Simulation summary

Q: What does r²SCAN+rVV10 give for BaHf4Te8 [R-3m]?
A: The energy above hull is 39 meV/atom, the cohesive energy is 4.86 eV/atom, the states at Fermi level is 0.33 per eV per atom, the unenhanced Sommerfeld coefficient is 10.1 mJ/(mol K²), the density is 6.76 g/cm³ and the formation energy with spin-orbit coupling is -1.085 eV/atom.